PET-OMAD-S (machine-learned potential) gives Ag1 Cl6 Cs1 K1 Sb1 (F4̄3m, No. 216) a unit cell volume (40 atoms) of 1168 Å³.
MACE-MPA-0 (machine-learned potential) gives Fe1 Mn1 Ni2 (P4/mmm, No. 123) (remark: not the ground state) a unit cell volume (4 atoms) of 46.28 Å³.
BLYP predicts that Ge1 Hf3 O8 (P2/m, No. 10) has a unit cell volume (Z = 1) of 149.2 Å³ and a volume per atom of 12.43 Å³.
PET-OMat-S (machine-learned potential) predicts that Au2 Cu1 Ni1 Sn2 (Immm, No. 71) has a unit cell volume (12 atoms) of 218.8 Å³.
PET-MAD-S 1.6 (machine-learned potential) gives Al2 C2 Ta1 Ti3 (P3̄m1, No. 164) a conventional cell volume (16 atoms) of 223.9 Å³.
MACE-MPA-0 (machine-learned potential) gives O5 Ta1 V1 (P2/m, No. 10) a volume of the unit cell of 184.8 Å³ and a number of formula units Z of 2.
r2SCAN predicts that alpha-CsPbCl₃ has a unit-cell volume of 182.8 Å³ and a number of formula units Z of 1.
optPBE-vdW predicts that Na2In2SeTe3 (C2) has a cell volume V of 596.0 Å³ and a number of formula units Z of 2.
PBEsol predicts that Ca2CrN3 (P-1) has a unit cell volume (12 atoms) of 159.5 Å³.
LDA predicts that Bi1 Ga1 Ge2 Te5 (R3m, No. 160) has a unit-cell volume (hexagonal axes, 27 atoms) of 750.1 Å³ and a volume per atom of 27.78 Å³.
r2SCAN gives Ga1 Mg2 Pd4 Sn1 (R3̄m, No. 166) a unit-cell volume (hexagonal axes, Z = 3) of 379.4 Å³.
r2SCAN+U gives Ac1 Cu1 O3 Rb1 (C2/m, No. 12) a conventional cell volume (Z = 4) of 414.5 Å³.
r2SCAN gives Ir1 Mg1 O6 Yb2 (R3̄, No. 148) a unit cell volume (hexagonal axes, Z = 3) of 347.4 Å³.
r2SCAN gives Ag1 As1 Sr1 (P6₃/mmc, No. 194) a cell volume (Z = 2) of 149.7 Å³ and a volume per atom of 24.95 Å³.
CHGNet 0.3.0 (machine-learned potential) gives Ce2 O6 Zr1 (Immm, No. 71) a volume of the conventional unit cell (18 atoms) of 231.1 Å³ and a volume per atom of 12.84 Å³.
r2SCAN gives Ni6 Sn6 Y1 (Immm, No. 71) a cell volume V of 431.3 Å³ and a number of formula units Z of 2.
PET-OMAD-S (machine-learned potential) gives Nb1 Ta1 W2 (P4/mmm, No. 123) a unit cell volume (4 atoms) of 66.10 Å³.
PBEsol gives B12 Ge1 La1 (P4/mmm, No. 123) a unit cell volume of 140.9 Å³, a number of formula units Z of 1 and a volume per atom of 10.06 Å³.
revTPSS predicts that Cd1 Mo1 Zr2 (P4/mmm, No. 123) has a unit cell volume of 79.31 Å³ and a number of atoms in the cell of 4.
r2SCAN gives Cu1 Ge1 Ni5 Sc2 (Cm, No. 8) a cell volume V of 241.1 Å³ and a number of atoms in the cell of 18.
PBE predicts that P2 Te2 U3 (I2₁3, No. 199) has a cell volume of 672.8 Å³, a number of atoms in the cell of 28 and a volume per atom of 24.03 Å³.
r2SCAN predicts that Hf1 O4 Si1 (Cmcm, No. 63) has a conventional cell volume of 292.3 Å³ and a number of formula units Z of 4.
GFN1-xTB (tight binding) gives wurtzite AlAs (P6₃mc, No. 186) a cell volume of 86.75 Å³ and a number of formula units Z of 2.
r2SCAN predicts that Co1 La2 N4 Sr2 (I4/mmm, No. 139) has a unit cell volume (Z = 2) of 333.2 Å³ and a volume per atom of 18.51 Å³.
r2SCAN gives Ca1 Hg2 Li1 (Fm3̄m, No. 225) a volume of the conventional unit cell of 369.1 Å³ and a number of atoms in the cell of 16.
MACE-MPA-0 (machine-learned potential) gives B1 C1 Nb4 Si2 (P312, No. 149) a unit cell volume (24 atoms) of 342.2 Å³.
r2SCAN gives Ga2Al2PN3 (Pmm2) a conventional cell volume of 102.8 Å³, a number of formula units Z of 1 and a volume per atom of 12.85 Å³.
r2SCAN+rVV10 predicts that C3 Fe1 K1 N3 (Fm3̄m, No. 225) has a unit-cell volume of 965.8 Å³ and a number of formula units Z of 8.
PBEsol predicts that fcc Ni has a cell volume of 41.66 Å³, a number of atoms in the cell of 4 and a volume per atom of 10.42 Å³.
HSE06 gives Ba2BiTaO6 (C2/m) a conventional cell volume (20 atoms) of 313.6 Å³.
AM05 predicts that Au2 Th1 (P6/mmm, No. 191) has a unit cell volume of 65.50 Å³, a number of atoms in the cell of 3 and a volume per atom of 21.83 Å³.
r2SCAN predicts that rock-salt YSb (Fm-3m) has a unit-cell volume of 239.5 Å³ and a number of atoms in the cell of 8.